DFT (r2SCAN) predicts that Ca8NiPd2 (space group Cm) has an energy above hull of 99 meV/atom, a cohesive energy of 2.92 eV/atom, a states at Fermi level of 0.48 per eV per atom, an unenhanced Sommerfeld coefficient of 12.4 mJ/(mol K²) and a density of 2.91 g/cm³.
DFT (r2SCAN) predicts that MgSeO4 (space group Pnma) has an isochoric heat capacity (50 K) of 15.0 J/(mol K), an isochoric heat capacity (100 K) of 43.8 J/(mol K), an isochoric heat capacity (200 K) of 84.0 J/(mol K), an isochoric heat capacity (298 K) of 106.2 J/(mol K), an isochoric heat capacity (600 K) of 133.8 J/(mol K) and an isochoric heat capacity (1000 K) of 143.4 J/(mol K).
r2SCAN, harmonic gives SnMgF6 (space group R-3) (element: Sn) a ratio of the lowest phonon gap's upper edge to its lower (1 if there is no gap) by r2SCAN of 1.14, a zero-point energy by r2SCAN of 56.6 meV per atom, a vibrational entropy at 298 K by r2SCAN of 182.4 J/(mol K), a mean frequency of Sn's vibrations by r2SCAN of 225 cm⁻¹, a mean force constant of Sn by r2SCAN of 584 N/m and a root-mean-square displacement of Sn along one axis at 0 K by r2SCAN of 0.0338 Å.
DFT (r2SCAN) gives SrMg5Zn2 (space group Immm) an energy above hull of 0.0 meV/atom, a cohesive energy of 1.79 eV/atom, a states at Fermi level of 0.44 per eV per atom, an unenhanced Sommerfeld coefficient of 8.40 mJ/(mol K²) and a density of 2.97 g/cm³.
PET-OMAD-S (machine-learned potential) predicts that half-Heusler SnCoTa (space group F-43m) has a lowest optical phonon at the zone centre (negative if imaginary) of 182.8 cm⁻¹, a mean linear thermal expansion coefficient at 300 K of 7.614 10⁻⁶/K, a mean Grüneisen parameter at 300 K of 1.715, a heat capacity at constant pressure at 300 K of 70.59 J/(mol K) and an entropy at 298.15 K of 94.14 J/(mol K).
DFT (r2SCAN) gives Pt4Pd3Sb (space group I4/mmm) an energy above hull of 54 meV/atom, a cohesive energy of 4.86 eV/atom, a states at Fermi level of 1.07 per eV per atom, an unenhanced Sommerfeld coefficient of 20.16 mJ/(mol K²), a density of 16.14 g/cm³ and a formation energy with spin-orbit coupling of -0.142 eV/atom.
DFT (r2SCAN) predicts that Ga2Ni2Sr (space group P4/nmm) has an energy above hull of 62 meV/atom, a cohesive energy of 3.74 eV/atom, a states at Fermi level of 0.60 per eV per atom, an unenhanced Sommerfeld coefficient of 7.05 mJ/(mol K²) and a density of 6.50 g/cm³.
DFT (r2SCAN) gives cubic CoSe2 an isochoric heat capacity (50 K) of 15.6 J/(mol K), an isochoric heat capacity (100 K) of 44.7 J/(mol K), an isochoric heat capacity (200 K) of 65.1 J/(mol K), an isochoric heat capacity (298 K) of 70.2 J/(mol K), an isochoric heat capacity (600 K) of 73.5 J/(mol K) and an isochoric heat capacity (1000 K) of 74.4 J/(mol K). In the lab, CoSe2 (Pa-3) shows a heat capacity of 75.6 J/(mol K) (298.15 K, extrapolated from heat capacity measurements).
PBEsol+DMFT predicts that Co3CrV2Ta6 (space group Immm) has an electronic heat capacity coefficient γ of 37.06 mJ/(mol K²).
DFT (r2SCAN) gives antiperovskite AlHo3C an energy above hull of 0.0 meV/atom, a states at Fermi level of 0.10 per eV per atom, an unenhanced Sommerfeld coefficient of 1.20 mJ/(mol K²) and a density of 7.82 g/cm³.
DFT (r2SCAN) gives Nb4InSiC2 (space group P-6m2) an energy above hull of 68 meV/atom, a cohesive energy of 6.57 eV/atom, a states at Fermi level of 0.39 per eV per atom, an unenhanced Sommerfeld coefficient of 7.44 mJ/(mol K²) and a density of 7.51 g/cm³.
r2SCAN+rVV10 predicts that La4Bi2PSe (space group P2/m) has an energy above hull of 51 meV/atom, a cohesive energy of 5.20 eV/atom, a states at Fermi level of 0.32 per eV per atom, an unenhanced Sommerfeld coefficient of 6.00 mJ/(mol K²), a density of 7.05 g/cm³ and a formation energy with spin-orbit coupling of -1.661 eV/atom.
DFT (r2SCAN) gives Ti6CO2 (space group Pnnm) an energy above hull of 30 meV/atom, a cohesive energy of 6.16 eV/atom, a states at Fermi level of 0.71 per eV per atom, an unenhanced Sommerfeld coefficient of 15.03 mJ/(mol K²) and a density of 4.94 g/cm³.
r2SCAN+rVV10 gives InCu2Te3 (space group Imm2) an energy above hull of 2 meV/atom, a cohesive energy of 3.31 eV/atom, a states at Fermi level of 0.42 per eV per atom, an unenhanced Sommerfeld coefficient of 6.00 mJ/(mol K²), a density of 6.21 g/cm³ and a formation energy with spin-orbit coupling of -0.240 eV/atom.
PBEsol+DMFT gives Co3Pt (space group I4/mmm) (-1.5% uniaxial strain along [001]) an electronic heat capacity coefficient γ of 57.28 mJ/(mol K²).
r2SCAN+rVV10 predicts that SnGaBa2As (space group P21/m) has an energy above hull of 38 meV/atom, a cohesive energy of 3.74 eV/atom, a states at Fermi level of 0.03 per eV per atom, an unenhanced Sommerfeld coefficient of 0.35 mJ/(mol K²), a density of 5.05 g/cm³ and a formation energy with spin-orbit coupling of -0.937 eV/atom.